First-principles data

amorphous Nb2O5, H on O's site, mean over sites, Fermi level at the valence band's top, against H2 molecules and O2 molecules | DFT-HSE06 (remark: this method failed its lab check; a learned potential made the glass) | formation energy in charge state +1 0.34 eV | formation energy in charge state 0 4.22 eV